Au5Li in #10; MACE-MPA-0 (machine-learned potential); conventional cell volume 104.2 Å³; number of atoms in the cell 6; volume per atom 17.36 Å³
RhCuAl4 in P3m1; r2SCAN; unit cell volume (6 atoms) 87.97 Å³
MgAl2S4 in Pc; r2SCANh; conventional cell volume 311.4 Å³; number of atoms in the cell 14
anti-CdI2-type dititanium monoxide; r2SCAN+D4; unit cell volume 36.12 Å³; number of atoms in the cell 3
MoNbVP3 in #146; HSE06; unit-cell volume (hexagonal axes, 18 atoms) 256.6 Å³
Ac2NOCl in P3m1; r2SCAN; unit cell volume 117.2 Å³; number of atoms in the cell 5; volume per atom 23.43 Å³
CdFr2Te2 in #72; PET-MAD-S 1.6 (machine-learned potential); unit cell volume 960.3 Å³; number of formula units Z 4
Fe13Tm3B2 in #191; PBE; unit-cell volume 237.1 Å³; number of atoms in the cell 18
Hf4C3 in R-3m; r2SCAN; unit-cell volume (hexagonal axes) 298.4 Å³; number of formula units Z 3; volume per atom 14.21 Å³
MnCoO4 in #113; r2SCAN; volume of the unit cell 105.8 Å³; number of atoms in the cell 12; volume per atom 8.820 Å³
Er2Si2O7 in C2/m; r2SCAN (remark: doubtful: the cell isn't fully relaxed); conventional cell volume 283.8 Å³; number of formula units Z 2
MgPb4S4Se in #166; MACE-MPA-0 (machine-learned potential); unit-cell volume (hexagonal axes) 775.6 Å³; number of atoms in the cell 30
Ti4C in Pm-3m; HISS; cell volume (5 atoms) 74.03 Å³
Ca2SeTe in #123; r2SCAN; unit-cell volume 118.2 Å³; number of formula units Z 1
Na7Sr8Mn8CuH48 in Imm2; HSE06; unit-cell volume (144 atoms) 1632 Å³
LaVSe4 in I41/a; WC; cell volume (Z = 4) 630.2 Å³
MgAg in #166; EAM (force field) (remark: doubtful: it relaxed to a cell whose proportions differ from the given one's by over 8%); cell volume (hexagonal axes) 116.8 Å³; number of atoms in the cell 6
ZnCdO2 in #115; PBE; unit cell volume 57.61 Å³; number of formula units Z 1; volume per atom 14.40 Å³
LiAlGeN2 in P-3m1; r2SCAN+rVV10; conventional cell volume 117.0 Å³; number of atoms in the cell 10; volume per atom 11.70 Å³
Zn2Ge2AsP3 in #5; HSE06; cell volume V 331.8 Å³; number of formula units Z 2
Hf4Cs8AsF21 in #12; r2SCAN; unit cell volume (136 atoms) 2939 Å³
AlWNb in #107; r2SCAN; unit cell volume (6 atoms) 98.98 Å³
In4P2AsSb in #156; r2SCAN; volume of the conventional unit cell 229.4 Å³; number of formula units Z 1; volume per atom 28.67 Å³
Pt6CuTa in #123; PBEsol; unit cell volume (Z = 1) 118.2 Å³
Ir3Co5RhTi3 in #10; r2SCAN (remark: doubtful: two programs disagree under PBEsol); cell volume 150.8 Å³; number of atoms in the cell 12; volume per atom 12.57 Å³
TiNb4AlC2 in P-6m2; TM; unit-cell volume (Z = 1) 117.6 Å³
AgCaTeI in #166; rVV10; conventional cell volume (hexagonal axes) 789.9 Å³; number of atoms in the cell 24
AlGdO2 in #166; r2SCAN; unit-cell volume (hexagonal axes, Z = 6) 385.0 Å³
LaNiRuGe2 in F222; r2SCAN+rVV10; unit cell volume (20 atoms) 357.6 Å³
Ca2CuIrO6 in P-1; r2SCAN; conventional cell volume (Z = 1) 116.6 Å³; volume per atom 11.66 Å³
Co8NbHf2Sc in #160; r2SCAN; cell volume (hexagonal axes) 483.1 Å³; number of atoms in the cell 36
K4BaU3O12 in Fmm2; r2SCAN+rVV10; volume of the unit cell 1465 Å³; number of formula units Z 4